Within optB88-vdW, rhombohedral GeP (R3m, No. 160) is found to have a cell volume (hexagonal axes, 12 atoms) of 272.0 Å³ and a volume per atom of 22.67 Å³. monoclinic MnPtCo2Ni4B8 (Cm, No. 8) was studied in DFT (PBEsol), where its cell volume (32 atoms) equals 260.2 Å³ and its volume per atom equals 8.131 Å³. triclinic Rb3MnRh2Sn4O14 (P-1, No. 2) was studied in r2SCAN meta-GGA, where its cell volume (24 atoms) equals 398.6 Å³ and its volume per atom equals 16.61 Å³. Within r2SCAN meta-GGA, NaBiTe2 (R-3m) is found to have a cell volume (hexagonal axes, Z = 3) of 395.5 Å³ and a volume per atom of 32.96 Å³. Within PET-OMat-S (machine-learned potential), CaMnFeP2 (I-4m2) is found to have a cell volume of 147.1 Å³ and a number of atoms in the cell of 10. Ti2RuO5 (Pmmm) was studied in r²SCAN+U, where its cell volume (16 atoms) equals 221.9 Å³ and its volume per atom equals 13.87 Å³. Within HSE06 hybrid DFT, Mg5Co6Al (Immm) (remark: doubtful: the cell isn't fully relaxed) is found to have a cell volume of 375.5 Å³, a number of formula units Z of 2 and a volume per atom of 15.65 Å³. Within HSE06 hybrid DFT, orthorhombic Rb4I7Cl (Amm2, No. 38) is found to have a cell volume of 1300 Å³ and a number of atoms in the cell of 24. Within DFT (PBEsol), LaRu12B6 (R-3m) is found to have a cell volume (hexagonal axes) of 701.1 Å³ and a number of atoms in the cell of 57. Within BLYP, monoclinic VPtPd2Si4 (Pm, No. 6) is found to have a cell volume of 127.9 Å³, a number of atoms in the cell of 8 and a volume per atom of 15.99 Å³. zinc-blende ZnSe (F-43m) was studied in DFT (PBE), where its cell volume equals 190.5 Å³ and its number of atoms in the cell equals 8. Within r2SCAN meta-GGA, monoclinic Cd4GeS6 (Cc, No. 9) is found to have a cell volume (44 atoms) of 1048 Å³. Within r2SCAN meta-GGA, wurtzite AlSb (P63mc) is found to have a cell volume (4 atoms) of 117.9 Å³. Within r2SCAN meta-GGA, rhombohedral KPdF6 (R-3m, No. 166) is found to have a cell volume (hexagonal axes, 24 atoms) of 347.5 Å³. Within optPBE-vdW, trigonal HfZrSe3Te (P3m1, No. 156) is found to have a cell volume of 166.9 Å³ and a number of atoms in the cell of 6. monoclinic HfTi2GeO8 (P2/m, No. 10) was studied in DFT (PBEsol), where its cell volume (Z = 1) equals 127.4 Å³ and its volume per atom equals 10.62 Å³. Within r2SCAN meta-GGA, orthorhombic HfPdSn (Cmcm, No. 63) is found to have a cell volume of 226.7 Å³, a number of atoms in the cell of 12 and a volume per atom of 18.89 Å³. TiNbV2O9I (P4/n) was studied in r²SCAN+rVV10, where its cell volume equals 438.2 Å³, its number of atoms in the cell equals 28 and its volume per atom equals 15.65 Å³. Within r²SCAN+rVV10, orthorhombic Bi2Sn2Se2S3 (Pnma, No. 62) is found to have a cell volume of 988.6 Å³ and a number of atoms in the cell of 36. Within r²SCAN+U, monoclinic VO(PO4) (C2, No. 5) is found to have a cell volume (14 atoms) of 158.9 Å³. Within r²SCAN+U, monoclinic CsCoCrF6 (C2/m, No. 12) is found to have a cell volume (36 atoms) of 558.7 Å³ and a volume per atom of 15.52 Å³. Within GAM, tetragonal CrCo8 (I4/mmm, No. 139) is found to have a cell volume (18 atoms) of 207.5 Å³ and a volume per atom of 11.53 Å³. Within HSE06+D3(BJ), trigonal TiSnS2Te2 (P3m1, No. 156) is found to have a cell volume of 140.6 Å³ and a number of atoms in the cell of 6. rhombohedral CdZnO2 (R3m, No. 160) was studied in MACE-MPA-0 (machine-learned potential), where its cell volume (hexagonal axes) equals 350.0 Å³ and its number of formula units Z equals 6.